Formula; Space group; Method; Remark; Result
Mg₃Hf₂; R-3m, rhombohedral; PBEsol; -; "volume of the unit cell (hexagonal axes) 333.0 Å³; number of formula units Z 3"
PbPa₂NpO₈; I-4m2, tetragonal; r2SCAN; -; volume of the unit cell (24 atoms) 328.1 Å³
ordered Hg₀.₆Cd₀.₄Te; P3₂21, trigonal; r2SCAN; -; "volume of the unit cell 962.7 Å³; number of atoms in the cell 30"
Ag₂LaSbTe₃S; Pm, monoclinic; rVV10; -; volume of the unit cell (Z = 1) 233.7 Å³
AlB₂O₄(OH); P2₁/c, monoclinic; r2SCAN; -; "volume of the unit cell 262.1 Å³; number of atoms in the cell 36"
fergusonite dysprosium niobate; -; r2SCAN; -; "volume of the unit cell (24 atoms) 294.7 Å³; volume per atom 12.28 Å³"
PdCo4; C2/m; MACE-MPA-0 (machine-learned potential); -; volume of the unit cell (10 atoms) 119.6 Å³
GdIn₃₁O₄₈; P2, monoclinic; r2SCAN; -; "volume of the unit cell 1054 Å³; number of formula units Z 1; volume per atom 13.18 Å³"
Gd₆WO₁₂; R-3, rhombohedral; r2SCAN; -; "volume of the unit cell (hexagonal axes) 803.1 Å³; number of formula units Z 3"
ordered In₀.₅Ga₀.₂₅Al₀.₂₅N; P3m1, trigonal; PET-MAD-S 1.6 (machine-learned potential); -; "volume of the unit cell 210.8 Å³; number of atoms in the cell 16"
gadolinium aluminate perovskite; -; r2SCAN; -; "volume of the unit cell 207.0 Å³; number of atoms in the cell 20"
SrPt2Al2; P4/nmm; r2SCAN; -; volume of the unit cell (Z = 2) 197.4 Å³
NaSrZrBiO₆; F-43m, cubic; MACE-MPA-0 (machine-learned potential); -; "volume of the unit cell 587.4 Å³; number of formula units Z 4; volume per atom 14.69 Å³"
VMoN₂; P6₃/mmc, hexagonal; MACE-MPA-0 (machine-learned potential); -; volume of the unit cell (8 atoms) 76.00 Å³
VNi; Amm2, orthorhombic; SevenNet-0 (machine-learned potential); -; "volume of the unit cell (Z = 6) 144.4 Å³; volume per atom 12.03 Å³"
Cs₂PbFeBr₆; Immm, orthorhombic; r²SCAN+U+rVV10; -; "volume of the unit cell (20 atoms) 693.0 Å³; volume per atom 34.65 Å³"
rock-salt tin(II) sulfide; -; LDA; -; "volume of the unit cell 184.4 Å³; number of formula units Z 4"
Zr₇TiSi₈; Cm, monoclinic; PET-OMAD-S (machine-learned potential); -; "volume of the unit cell 543.2 Å³; number of formula units Z 2; volume per atom 16.97 Å³"
ordered Mg₀.₅Cd₀.₅SiAs₂; I-4, tetragonal; r2SCAN; -; volume of the unit cell (16 atoms) 378.4 Å³
ordered AlP₀.₅As₀.₂₅Sb₀.₂₅; Pmm2, orthorhombic; SevenNet-l3i5 (machine-learned potential); -; "volume of the unit cell (8 atoms) 189.0 Å³; volume per atom 23.63 Å³"
D022 TiAl3; I4/mmm; PBE; -; "volume of the unit cell (Z = 2) 127.2 Å³; volume per atom 15.90 Å³"
SrZn₂N₂; P-3m1, trigonal; rVV10; -; volume of the unit cell (5 atoms) 70.06 Å³
Y4NS3; Cmmm; PBEsol; -; "volume of the unit cell 302.3 Å³; number of atoms in the cell 16; volume per atom 18.89 Å³"
Ti₁₆CrAl₁₅; P4/mmm, tetragonal; r2SCAN; -; volume of the unit cell (Z = 1) 516.2 Å³
Fr₂NaRhF₆; Fm-3m, cubic; r2SCAN; -; volume of the unit cell (Z = 4) 698.0 Å³
strontium plumbate; I4/mcm, tetragonal; r2SCAN; -; volume of the unit cell (Z = 4) 295.4 Å³
Ti4TaWAl6; C2/m; PBEsol; -; volume of the unit cell (Z = 2) 375.7 Å³
AuInPtSn; F-43m; MACE-MPA-0 (machine-learned potential); -; volume of the unit cell (Z = 4) 324.4 Å³
BaGeTeO6; P-6c2; r2SCAN; -; "volume of the unit cell 263.7 Å³; number of formula units Z 2; volume per atom 14.65 Å³"
Li₂PdH₂; I4/mmm, tetragonal; r2SCAN; -; "volume of the unit cell 97.90 Å³; number of formula units Z 2; volume per atom 9.790 Å³"
Heusler Ni2TiGa; Fm-3m; OFR2; -; "volume of the unit cell 196.8 Å³; number of atoms in the cell 16; volume per atom 12.30 Å³"
MnPd; P4/mmm, tetragonal; rVV10; "not the ground state; doubtful: it relaxed to a cell whose proportions differ from the given one's by over 8%"; "volume of the unit cell 30.82 Å³; number of formula units Z 1"